formula & space group & theory & result \\
\hline
Pb$_2$Si$_2$CGe$_3$ & No. 8 & HSE06 & cell volume (Z = 2) 362.6 Å³ \\
BaCl$_2$ & No. 194 & r2SCAN+rVV10 & cell volume 164.0 Å³; number of atoms in the cell 6 \\
RhPdO2 & R-3m & vdW-DF3-opt1 & cell volume (hexagonal axes) 143.2 Å³; number of atoms in the cell 12 \\
Ge$_3$Se$_7$ & No. 166 & r2SCAN+rVV10 & cell volume (hexagonal axes) 716.7 Å³; number of atoms in the cell 30 \\
stishovite (SiO2) & P42/mnm & PBEsol & cell volume 47.20 Å³; number of formula units Z 2 \\
Si3CSn2 & P3m1 & PBEsol & cell volume 123.9 Å³; number of atoms in the cell 6; volume per atom 20.66 Å³ \\
AgBiS$_2$ & No. 62 & r²SCAN & cell volume 404.2 Å³; number of formula units Z 4 \\
CdI2-type HfSe$_2$ & - & vdW-DF2 & cell volume 84.30 Å³; number of atoms in the cell 3; volume per atom 28.10 Å³ \\
CsAs$_4$N$_3$O$_6$ & No. 191 & PET-OMat-S (machine-learned potential) & cell volume (Z = 1) 268.7 Å³ \\
CdSn$_3$O$_4$ & No. 25 & PBE+D3 & cell volume (8 atoms) 148.7 Å³ \\
Cr6C5 & C2/m & r²SCAN & cell volume (Z = 2) 201.7 Å³; volume per atom 9.168 Å³ \\
PbSnS$_2$ & No. 123 & optB88-vdW & cell volume (Z = 1) 103.6 Å³ \\